First-principles data

triclinic CaAgF5 in #2
functional: DFT-r2SCAN
net magnetic moment: 0.00 μB per formula unit

monoclinic CaMgTi2O6 in #11
functional: DFT-r2SCAN
net magnetic moment: 0.00 μB per formula unit

orthorhombic Pb2SiO4 in #44
functional: DFT-r2SCAN
net magnetic moment: 0.00 μB per formula unit

tetragonal Pr2FeRuSi2 in #115
functional: DFT-r2SCAN
remark: 4f moments left out
net magnetic moment: 0.00 μB per formula unit

cubic Al2Mo in #225
functional: DFT (LDA)
remark: doubtful
net magnetic moment: 0.24 μB per formula unit

Cs4K2Co2O5 in C2/m
functional: PBE+U
net magnetic moment: 0.00 μB per formula unit

monoclinic Nb3Co4Ag in #12
functional: DFT-HSE06
remark: another spin order may be lower
net magnetic moment: 4.37 μB per formula unit

orthorhombic Rb2UF6 in #63
functional: DFT-r2SCAN
remark: the magnetic order is undecided
net magnetic moment: 2.00 μB per formula unit

triclinic CuZn9O10 in #1
functional: r²SCAN+U+rVV10
net magnetic moment: 0.00 μB per formula unit

rhombohedral Pb3ErRhO6 in #167
functional: DFT-r2SCAN
remark: 4f moments left out
net magnetic moment: 0.00 μB per formula unit

tetragonal Sc4In3Al in #123
functional: DFT-r2SCAN
remark: the magnetic order is undecided
net magnetic moment: 0.00 μB per formula unit

Tb2Dy3S6 in C2/m
functional: DFT-r2SCAN
remark: 4f moments left out
net magnetic moment: 0.00 μB per formula unit

tetragonal Bi7FeGa16S32 in #79
functional: r²SCANh
remark: the magnetic order is undecided
net magnetic moment: 5.00 μB per formula unit

hexagonal TiNb2AlB8 in #191
functional: DFT-r2SCAN
net magnetic moment: 0.00 μB per formula unit

tetragonal Sr5P2O2 in #139
functional: DFT-r2SCAN
net magnetic moment: 0.00 μB per formula unit

monoclinic Cu2ZrBr6 in #8
functional: r²SCAN+rVV10
net magnetic moment: 0.00 μB per formula unit

rhombohedral Pa2Ti in #166
functional: DFT-PBE
net magnetic moment: 0.00 μB per formula unit

rhombohedral YZnAsO in #166
functional: DFT-r2SCAN
net magnetic moment: 0.00 μB per formula unit

tetragonal BaLaGa in #129
functional: r²SCAN+rVV10
net magnetic moment: 0.00 μB per formula unit

orthorhombic Mn3NiAl4 in #69
functional: DFT-PBEsol
remark: another spin order may be lower
net magnetic moment: 5.66 μB per formula unit

YTa3N6 in Pmc21
functional: DFT-r2SCAN
net magnetic moment: 0.00 μB per formula unit

NbWCo4 in F-43m
functional: DFT-r2SCAN
net magnetic moment: 7.50 μB per formula unit

triclinic ReCu3Si8P12 in #1
functional: DFT-r2SCAN
net magnetic moment: 0.00 μB per formula unit

orthorhombic Cs3TaS4 in #62
functional: r²SCANh
net magnetic moment: 0.00 μB per formula unit